DFT results

Task: estimate the DFT (r2SCAN) result for K3SbS3 (space group R3c).
Answer: unit cell volume (hexagonal axes, 42 atoms) 1268 Å³ and volume per atom 30.18 Å³

Task: estimate the revTPSS result for NaCeP2Se6 (space group P2_1/c).
Answer: volume of the conventional unit cell 1028 Å³, number of formula units Z 4 and volume per atom 25.69 Å³

Q: What does DFT (PBEsol) give for MnFe2Co2Ni7 (space group P-4m2)?
A: The unit-cell volume is 128.6 Å³ and the number of formula units Z is 1.

Q: What does SCAN+rVV10 give for TiTaCr4 (space group F-43m)?
A: The cell volume (24 atoms) is 315.0 Å³.

Q: What does DFT (PBEsol) give for Cs3VO4 (space group I-42m)?
A: The unit cell volume is 396.3 Å³ and the number of formula units Z is 2.

Q: What does DFT (r2SCAN) give for Cs2CaTe2 (space group Ibam)?
A: The conventional cell volume is 1014 Å³ and the number of formula units Z is 4.

Task: estimate the DFT (LDA) result for Ti2GeAsTe2 (space group P-4m2).
Answer: unit cell volume 119.2 Å³, number of formula units Z 1 and volume per atom 19.86 Å³

Task: estimate the DFT (PBEsol) result for FeCo3Pd3 (space group Imm2).
Answer: volume of the conventional unit cell 175.4 Å³ and number of formula units Z 2

Q: What does MACE-MPA-0 (machine-learned potential) give for rock-salt AgF (space group Fm-3m)?
A: The unit cell volume (8 atoms) is 127.9 Å³.

Q: What does r2SCAN+rVV10 give for SrPb5Te6 (space group C2/m)?
A: The unit-cell volume (Z = 2) is 834.6 Å³ and the volume per atom is 34.78 Å³.

Task: estimate the r2SCAN+rVV10 result for Ba6Al2Se9 (space group I4/m).
Answer: volume of the conventional unit cell (34 atoms) 1070 Å³

Task: estimate the r2SCAN+rVV10 result for Cs2HgPdBr6 (space group I4/mmm).
Answer: unit cell volume 664.2 Å³ and number of formula units Z 2

Task: estimate the DFT (r2SCAN) result for ZnGa2SiO6 (space group P4_2/nmc).
Answer: cell volume V 406.8 Å³ and number of formula units Z 4

Task: estimate the SevenNet-l3i5 (machine-learned potential) result for Sr2Au3AlSi4 (space group P-4m2).
Answer: cell volume 203.4 Å³ and number of atoms in the cell 10

Task: estimate the r2SCAN+rVV10 result for Pd2Au2MoTe5 (space group P-1).
Answer: cell volume 938.4 Å³, number of atoms in the cell 40 and volume per atom 23.46 Å³

Task: estimate the DFT (PBE) result for anti-NiAs-type NbN.
Answer: unit cell volume (4 atoms) 43.39 Å³